First-principles data

Within r²SCAN, AgGe2SbTe4 [Pm, #6] is found to have a cell volume (Z = 1) of 226.7 Å³.
Co2Mo3Pt3 [Pmm2, #25] was studied in MACE-MPA-0 (machine-learned potential), where its cell volume equals 115.4 Å³, its number of formula units Z equals 1 and its volume per atom equals 14.42 Å³.
Within PBEsol, MgPb2Te4Zn [Pmm2, #25] is found to have a cell volume of 301.9 Å³, a number of atoms in the cell of 8 and a volume per atom of 37.73 Å³.
Within r²SCAN, HfNbCoSi2 [I-4m2] is found to have a cell volume (Z = 2) of 155.2 Å³ and a volume per atom of 15.52 Å³.
Within PBEsol, Ge2InSrZn [Imm2, #44] is found to have a cell volume (Z = 2) of 224.5 Å³.
EuBO3 (europium orthoborate) [P2_1/m, #11] was studied in r²SCAN, where its cell volume equals 117.5 Å³ and its number of atoms in the cell equals 10.
Within PBEsol, Zr5Cr [P4/mmm] is found to have a cell volume (6 atoms) of 121.4 Å³.
Within r²SCAN+rVV10, Ge2Sb2SnTe2Zn3 [I-4m2, #119] is found to have a cell volume of 566.2 Å³, a number of formula units Z of 2 and a volume per atom of 28.31 Å³.
Within vdW-DF3-opt2, BeRhSr [P4/nmm, #129] is found to have a cell volume of 142.4 Å³, a number of formula units Z of 2 and a volume per atom of 23.74 Å³.
AuSn [Pnma] was studied in r²SCAN, where its cell volume (Z = 4) equals 176.0 Å³.
spinel Sn3N4 [Fd-3m] was studied in OFR2, where its cell volume equals 740.9 Å³, its number of atoms in the cell equals 56 and its volume per atom equals 13.23 Å³.
SmFeO3 (samarium ferrite) [R3c, #161] was studied in HSE06, where its cell volume (hexagonal axes) equals 351.3 Å³ and its number of atoms in the cell equals 30.
Co3GeSi2Ta3 [P-6, #174] was studied in AM05, where its cell volume equals 119.0 Å³ and its number of atoms in the cell equals 9.
HgMgS2 [Cm, #8] was studied in r²SCAN, where its cell volume equals 387.8 Å³ and its number of formula units Z equals 4.
SnGeSb2Te5 [Cm] was studied in LDA, where its cell volume equals 555.4 Å³ and its number of atoms in the cell equals 18.
Within LDA, HgSe2Sn [R3m, #160] is found to have a cell volume (hexagonal axes, Z = 3) of 335.7 Å³ and a volume per atom of 27.97 Å³.
Within Stillinger-Weber (force field), Hg3Te4Zn [R3m, #160] is found to have a cell volume (hexagonal axes) of 773.4 Å³ and a number of formula units Z of 3.
B3Cs4GaSe12 [P1, #1] was studied in SevenNet-0 (machine-learned potential), where its cell volume equals 646.6 Å³, its number of atoms in the cell equals 20 and its volume per atom equals 32.33 Å³.
AsP3Ta2 [P1, #1] was studied in r²SCAN, where its cell volume equals 98.98 Å³ and its number of formula units Z equals 1.
Within PBEsol, umangite (Cu3Se2) is found to have a cell volume of 168.6 Å³ and a number of atoms in the cell of 10.
Mg3Sb2 (trimagnesium diantimonide) [Pn-3m, #224] was studied in LDA, where its cell volume (Z = 2) equals 287.5 Å³.
Within SevenNet-0 (machine-learned potential), FeTi2Ga2 [P4/mbm] is found to have a cell volume (Z = 2) of 153.2 Å³.
AgCdTi4 [Pmmn, #59] was studied in HSE06, where its cell volume equals 213.0 Å³ and its number of formula units Z equals 2.
Within r²SCAN, WC-type NbN [P-6m2] is found to have a cell volume (Z = 1) of 21.72 Å³.